DFT results

Y3Zr in Pm-3m; PBEsol; unit cell volume (Z = 1) 112.0 Å³; volume per atom 27.99 Å³
rutile-type CoF2; PBEsol; unit cell volume (6 atoms) 68.55 Å³
InAlAsSb in No. 160; PET-MAD-S 1.6 (machine-learned potential); unit cell volume (hexagonal axes) 346.7 Å³; number of formula units Z 3
Sc2AuAl in P4/mmm; HSE06; unit cell volume 78.34 Å³; number of formula units Z 1
MgTe in R-3m; r²SCAN+rVV10; unit cell volume (hexagonal axes, Z = 6) 397.0 Å³; volume per atom 33.08 Å³
Li3Ni4O8 in No. 5; r²SCAN+U; unit cell volume (Z = 2) 268.8 Å³
Cu2MgSiO4 in No. 164; PBE; unit cell volume (Z = 1) 88.32 Å³
TbPO4 in No. 141; r²SCAN+D3; unit cell volume (24 atoms) 287.3 Å³